{"formula": "amorphous As26Se74", "xc": "r2SCAN+rVV10", "remark": "a learned potential made the glass", "phonon contribution to the entropy at 300 K [k_B per atom]": 5.18, "zero-point energy per atom [meV/atom]": 25.3}
{"formula": "amorphous Ta0.52Al0.48O2.02", "xc": "r2SCAN+rVV10", "remark": "a learned potential made the glass", "phonon contribution to the entropy at 300 K [k_B per atom]": 2.08, "zero-point energy per atom [meV/atom]": 80.1}
{"formula": "amorphous B23Co39Fe21Zr17", "xc": "r2SCAN meta-GGA", "remark": "a learned potential made the glass", "phonon contribution to the entropy at 300 K [k_B per atom]": 3.12, "zero-point energy per atom [meV/atom]": 48.4}
{"formula": "amorphous Si0.87Ca0.13O1.87", "xc": "r2SCAN+rVV10", "remark": "a learned potential made the glass", "phonon contribution to the entropy at 300 K [k_B per atom]": 1.80, "zero-point energy per atom [meV/atom]": 100}
{"formula": "amorphous Co75Y25", "xc": "r2SCAN meta-GGA", "remark": "a learned potential made the glass", "phonon contribution to the entropy at 300 K [k_B per atom]": 4.10, "zero-point energy per atom [meV/atom]": 30.6}
{"formula": "amorphous Ta0.58Zr0.42O2.29", "xc": "r2SCAN+rVV10", "remark": "a learned potential made the glass", "phonon contribution to the entropy at 300 K [k_B per atom]": 2.38, "zero-point energy per atom [meV/atom]": 70.5}
{"formula": "amorphous Ge9Sb29Te62", "xc": "r2SCAN+rVV10", "remark": "a learned potential made the glass", "phonon contribution to the entropy at 300 K [k_B per atom]": 6.00, "zero-point energy per atom [meV/atom]": 17.5}
{"formula": "amorphous Si33As9Te58", "xc": "r2SCAN+rVV10", "remark": "a learned potential made the glass", "phonon contribution to the entropy at 300 K [k_B per atom]": 4.79, "zero-point energy per atom [meV/atom]": 32.0}
{"formula": "amorphous Si0.59Ba0.28Mg0.13O1.59", "xc": "r2SCAN+rVV10", "remark": "a learned potential made the glass", "phonon contribution to the entropy at 300 K [k_B per atom]": 2.25, "zero-point energy per atom [meV/atom]": 86.7}
{"formula": "amorphous Bi69Al21Si10 oxide", "xc": "r2SCAN+rVV10", "remark": "a learned potential made the glass", "phonon contribution to the entropy at 300 K [k_B per atom]": 2.97, "zero-point energy per atom [meV/atom]": 63.3}
{"formula": "amorphous Zn41In28Sn24W7 oxide", "xc": "r2SCAN+rVV10", "remark": "a learned potential made the glass", "phonon contribution to the entropy at 300 K [k_B per atom]": 2.68, "zero-point energy per atom [meV/atom]": 63.0}
{"formula": "amorphous Te0.9Ge0.1", "xc": "r2SCAN+rVV10", "remark": "a learned potential made the glass", "phonon contribution to the entropy at 300 K [k_B per atom]": 6.11, "zero-point energy per atom [meV/atom]": 17.3}
{"formula": "amorphous Co0.4Fe0.4B0.2", "xc": "r2SCAN meta-GGA", "remark": "a learned potential made the glass", "phonon contribution to the entropy at 300 K [k_B per atom]": 3.04, "zero-point energy per atom [meV/atom]": 48.4}
{"formula": "amorphous Si0.45Al0.42Hf0.13O1.79", "xc": "r2SCAN+rVV10", "remark": "a learned potential made the glass", "phonon contribution to the entropy at 300 K [k_B per atom]": 1.78, "zero-point energy per atom [meV/atom]": 94.0}
{"formula": "amorphous Co23Mo77", "xc": "r2SCAN meta-GGA", "remark": "a learned potential made the glass; some cells are partly ordered", "phonon contribution to the entropy at 300 K [k_B per atom]": 3.99, "zero-point energy per atom [meV/atom]": 31.3}
{"formula": "amorphous AlCaBOxNy (Al:Ca:B = 65:19:16, O:N = 95:5)", "xc": "r2SCAN+rVV10", "remark": "a learned potential made the glass", "phonon contribution to the entropy at 300 K [k_B per atom]": 1.74, "zero-point energy per atom [meV/atom]": 92.5}
{"formula": "amorphous Ge41Sb7Se28S24", "xc": "r2SCAN+rVV10", "remark": "a learned potential made the glass", "phonon contribution to the entropy at 300 K [k_B per atom]": 4.51, "zero-point energy per atom [meV/atom]": 30.4}
{"formula": "amorphous Si0.89Ge0.11O2", "xc": "r2SCAN+rVV10", "remark": "a learned potential made the glass", "phonon contribution to the entropy at 300 K [k_B per atom]": 1.74, "zero-point energy per atom [meV/atom]": 102}
{"formula": "amorphous Hf0.83Pb0.12Si0.05O1.88", "xc": "r2SCAN+rVV10", "remark": "a learned potential made the glass", "phonon contribution to the entropy at 300 K [k_B per atom]": 2.59, "zero-point energy per atom [meV/atom]": 66.6}
{"formula": "amorphous C0.77Si0.17N0.06 (density 2.705 g/cm³)", "xc": "r2SCAN+rVV10", "remark": "a learned potential made the glass; the alloy has partly unmixed", "phonon contribution to the entropy at 300 K [k_B per atom]": 0.872, "zero-point energy per atom [meV/atom]": 142}
{"formula": "amorphous Fe59Si15Ta9Zr17", "xc": "r2SCAN meta-GGA", "remark": "a learned potential made the glass; some cells are partly ordered", "phonon contribution to the entropy at 300 K [k_B per atom]": 3.62, "zero-point energy per atom [meV/atom]": 37.0}
{"formula": "amorphous B15Fe85", "xc": "r2SCAN meta-GGA", "remark": "a learned potential made the glass", "phonon contribution to the entropy at 300 K [k_B per atom]": 3.15, "zero-point energy per atom [meV/atom]": 45.7}
{"formula": "amorphous Zr0.59Si0.41O2", "xc": "r2SCAN+rVV10", "remark": "a learned potential made the glass", "phonon contribution to the entropy at 300 K [k_B per atom]": 2.04, "zero-point energy per atom [meV/atom]": 82.7}
{"formula": "amorphous Sn0.47In0.4Ga0.13O1.73", "xc": "r2SCAN+rVV10", "remark": "a learned potential made the glass", "phonon contribution to the entropy at 300 K [k_B per atom]": 2.49, "zero-point energy per atom [meV/atom]": 65.9}